At the r2SCAN+rVV10 with HSE06 band edges level, the cubic cadmium sulfide (110)/lanthanum scandate (001) interface shows a valence offset (film less substrate) of 0.82 eV and a conduction offset (film less substrate) of -2.91 eV.
At the PBEsol+SOC level, CoSnF6 (R-3, No. 148) shows a net magnetic moment of 0.37 μB/atom.
At the AM05 level, AgBiF4 (Pmn2_1, No. 31) shows a mean electron effective mass of 0.59 m_e.
According to r2SCAN+rVV10, amorphous In58Ga24Mg18 oxide (remark: a learned potential made the glass) has a density of 6.04 g/cm³.
At the r2SCAN level, LiZnGe (P-6m2) shows a formation energy of -0.27 eV/atom.
At the r2SCAN level, Y5Sc4Mg (P2/m, No. 10) shows an electrons outside the atoms per formula unit of 0.22.
According to r2SCAN+rVV10, InF4 (C2/m, No. 12) has an elastic constant (C44) of 9.2 GPa, an elastic constant (C55) of 6.6 GPa, an elastic constant (C66) of 9.3 GPa, an elastic constant (C15) of -8.1 GPa, an elastic constant (C25) of 2.8 GPa and an elastic constant (C35) of -1.7 GPa.
At the r2SCAN+U level, NaCdPuCl6 (P-31c, No. 163) shows a net magnetic moment of 0.56 μB/atom.
According to PBEsol, Pb5Sn2Te7 (Immm, No. 71) (ordering with Immm symmetry, 29% of pairs unlike) has a calculated smallest direct gap of 0.355 eV.
According to PBEsol, CrAu2 (Fmmm, No. 69) has a formation energy of 0.08 eV/atom.
At the r2SCAN level, Cu5InGe (P4/mmm, No. 123) shows a width of hyperbolic range of 0.00 eV and a mean interband ε2 from 800 to 2500 nm of 18.
According to r2SCAN with HSE06 band edges, the point defect V_Mg in magnesium orthotellurate (R3, No. 146) (Wyck. 3a, frac. coords. 0 0 0.49) has a transition level above valence band (-1/-2) of 2.50 eV and a transition level below conduction band (-1/-2) of 2.54 eV.
At the r2SCAN level, La2RuAgN (P4/mmm, No. 123) shows a quadrupole coupling size (Ru) of 191 MHz, a highest NQR line (Ru) of 57.2 MHz, a field gradient Vzz (Ag) of -2.36 ×10²¹ V/m², a field gradient's asymmetry (Ag) of 0.00, a field gradient Vzz (N) of -3.14 ×10²¹ V/m² and a field gradient's asymmetry (N) of 0.00.
At the PBEsol level, Sc3PtCu2 (P4/mmm, No. 123) (remark: without LO-TO splitting) shows a highest zone-center phonon frequency of 267 cm-1.
According to PET-OMAD-S (machine-learned potential), BaPt2Zn2 (I4/mmm) (+2.25% shear strain between [100] and [001]) has an energy relative to the unstrained cell of 1.192 meV/atom and a shear stress of 0.831 GPa.
At the r2SCAN level, layered perovskite distrontium iridium tetroxide shows a shear modulus of 54 GPa and a Young's modulus of 143 GPa.
According to MACE-MPA-0 (machine-learned potential), AgCu (P2_1/m, No. 11) has a lowest optical phonon at the zone centre (negative if imaginary) of 46.56 cm⁻¹.
At the r2SCAN level, KLiBeH4 (P2_1/m, No. 11) shows a field gradient Vzz (K) of 1.29 ×10²¹ V/m², a field gradient's asymmetry (K) of 0.75, a quadrupole coupling size (K) of 1.87 MHz, a highest NQR line (K) of 1.02 MHz, a field gradient Vzz (Li) of -0.083 ×10²¹ V/m² and a field gradient's asymmetry (Li) of 0.34.
According to r2SCAN, V6RuCo (Pm-3, No. 200) has a calculated band gap of 0.00 eV.
According to HSE06, TaW3Se8 (P-6m2, No. 187) has a calculated band gap of 0.00 eV.
According to r2SCAN, V6Mo5Sn (Immm) has a states at the Fermi level per eV per atom of its element (V 3d) of 0.80, a states at the Fermi level per eV per atom of its element (Mo 4d) of 0.37, a states at the Fermi level per eV per atom of its element (Sn 5s) of 0.040 and a states at the Fermi level per eV per atom of its element (Sn 5p) of 0.22.
According to r2SCAN, NbW4 (C2/m) has an interband ε2 (3 eV) of 21 and an interband ε2 (5 eV) of 22.
At the HSE06 level, a neutral Ga-on-Hf antisite (site 2 of 2) in Hf4CuGaC2 (P-6m2) (32-atom cell, from the pure elements) (remark: doubtful: it includes the strain energy of another functional's geometry) shows a formation energy of 2.02 eV.
At the r2SCAN+rVV10 level, BSeF (R3m, No. 160) shows a volume of 15.8 Å³/atom.